## rock salt lead telluride
DFT-LDA results
unit cell volume (Z = 4): 258.9 Å³

## CuGeSiP₃ (Cm)
r2SCAN meta-GGA results
unit cell volume: 443.3 Å³
number of formula units Z: 4

## In₇AsSb₆ (R3m)
PET-MAD-S 1.6 (machine-learned potential) results
unit cell volume (hexagonal axes, Z = 3): 1427 Å³

## CaGa2O4 (Pna21)
r²SCANh results
unit cell volume: 725.2 Å³
number of atoms in the cell: 56

## rock salt potassium chloride
r²SCAN0 results
unit cell volume: 248.9 Å³
number of atoms in the cell: 8

## rock salt titanium nitride
DFT (PBE) results
unit cell volume (8 atoms): 76.97 Å³

## Ba3Sb2B2Se8 (C2/m)
r²SCAN+rVV10 results
unit cell volume: 869.7 Å³
number of formula units Z: 2

## PbSnSbCl (Amm2)
rev-vdW-DF2 results
unit cell volume (8 atoms): 241.8 Å³

## Ba₂CuMo₂F₁₄ (C2/c)
r²SCAN+U results
unit cell volume: 1155 Å³
number of atoms in the cell: 76
volume per atom: 15.20 Å³

## ordered Ta₀.₅Nb₀.₅N (P6̄2m)
DFT-LDA results
unit cell volume (12 atoms): 126.0 Å³
volume per atom: 10.50 Å³

## NbRuNiSi₂ (I4̄m2)
PET-OMAD-S (machine-learned potential) results
unit cell volume (Z = 2): 136.5 Å³

## Ruddlesden–Popper Na₂La₂Ti₃O₁₀
r2SCAN meta-GGA results
unit cell volume (Z = 2): 422.2 Å³

## LiYbAg₂P₂ (P3̄m1)
DFT-LDA results
unit cell volume (Z = 1): 96.50 Å³

## Na₂ScIn₃Te₆ (R3̄m)
r²SCAN+rVV10 results
unit cell volume (hexagonal axes, 36 atoms): 1055 Å³
volume per atom: 29.30 Å³

## KCrSe₂ (R3̄m)
MACE-MPA-0 (machine-learned potential) results
unit cell volume (hexagonal axes): 285.8 Å³
number of formula units Z: 3
volume per atom: 23.82 Å³

## Ba₃Ho₂P₄S₁₆ (Pbcn)
B3LYP results
unit cell volume: 2704 Å³
number of atoms in the cell: 100